* Li6Mn3Sn5O16 (space group P2/m, monoclinic): r2SCAN+U cell volume V (Z = 1) 338.1 Å³
* CdHf3N4 (space group Pm-3m): r2SCAN cell volume V (8 atoms) 95.61 Å³
* Hf4AlC2Se (space group P-6m2, hexagonal): PBEsol cell volume V 126.9 Å³, number of formula units Z 1, volume per atom 15.86 Å³
* η-carbide-type Ti4Ir2O: r2SCAN cell volume V (112 atoms) 1567 Å³, volume per atom 13.99 Å³
* Nd2O2S (space group P-3m1, trigonal): r2SCAN (remark: doubtful: the cell isn't fully relaxed) cell volume V (5 atoms) 91.44 Å³
* NiVTcO7 (space group P-3, trigonal): r2SCAN+U+rVV10 cell volume V 242.0 Å³, number of atoms in the cell 20
* MgCuAs (space group Pnma): r2SCAN+rVV10 cell volume V (Z = 8) 386.9 Å³
* HfTi2Ru3Al6 (space group Imm2): PET-MAD-S 1.6 (machine-learned potential) cell volume V 357.0 Å³, number of formula units Z 2
* Sr2TaO3N (space group Cmcm, orthorhombic): r2SCAN cell volume V 413.0 Å³, number of atoms in the cell 28
* FrK2I2Br (space group Cm): TM cell volume V (Z = 4) 1072 Å³
* C14H22O4 (space group P2_1, monoclinic): r2SCAN+rVV10 cell volume V (80 atoms) 601.6 Å³
* CoNi2B3 (space group C2/m, monoclinic): LDA cell volume V 180.8 Å³, number of formula units Z 4
* Zn2In2GaAs3Te2 (space group C2, monoclinic): r2SCAN+rVV10 cell volume V 539.4 Å³, number of formula units Z 2
* CsAgF2 (space group P4/mmm, tetragonal): PBE cell volume V (Z = 1) 91.57 Å³
* BaCu3MnN3 (space group P-6m2, hexagonal): r2SCAN cell volume V (8 atoms) 118.5 Å³
* Fe3CoAs (space group R3m, rhombohedral): r2SCAN cell volume V (hexagonal axes, Z = 3) 178.5 Å³, volume per atom 11.90 Å³
* LaPtPdIn (space group P6_3mc, hexagonal): PBEsol cell volume V (8 atoms) 170.6 Å³
* LaP2 (space group Cc, monoclinic): r2SCAN cell volume V 1117 Å³, number of formula units Z 16
* Ni2SiO5 (space group P-1): r2SCAN+U cell volume V 177.0 Å³, number of atoms in the cell 16
* Pt6B (space group C2/c, monoclinic): r2SCAN cell volume V 402.4 Å³, number of formula units Z 4
* WGe2 (space group Pnma, orthorhombic): PET-OMat-S (machine-learned potential) cell volume V 194.6 Å³, number of formula units Z 4, volume per atom 16.22 Å³
* Pb2As3O6Cl (space group Pnma, orthorhombic): r2SCAN+rVV10 cell volume V (Z = 4) 841.4 Å³
* Sn3S5Se (space group Cm, monoclinic): r2SCAN+D3(BJ) cell volume V 424.4 Å³, number of atoms in the cell 18
* Hf3Ru6In2Ga (space group Immm, orthorhombic): r2SCAN cell volume V (Z = 2) 386.3 Å³
* rock salt InTe: r2SCAN cell volume V 241.8 Å³, number of atoms in the cell 8
* Ga3AlNAs3 (space group Cm, monoclinic): HSEsol cell volume V 303.4 Å³, number of formula units Z 2, volume per atom 18.96 Å³
* LaB7C (space group P-6m2): optPBE-vdW cell volume V (9 atoms) 132.7 Å³, volume per atom 14.75 Å³
* HfClI3 (space group P6_3mc, hexagonal): HSE06+D3 cell volume V 492.8 Å³, number of formula units Z 2
* InGa2AlSb4 (space group C2, monoclinic): optPBE-vdW cell volume V 511.4 Å³, number of formula units Z 2
* Mo2Ag2CuAl3 (space group P4mm): BEEF-vdW cell volume V 125.6 Å³, number of formula units Z 1
* ZrS2 (space group R-3m, rhombohedral): LDA cell volume V (hexagonal axes) 573.8 Å³, number of atoms in the cell 27
* Pd6AgAu3Sb2 (space group Cm): LDA cell volume V (Z = 2) 383.6 Å³, volume per atom 15.98 Å³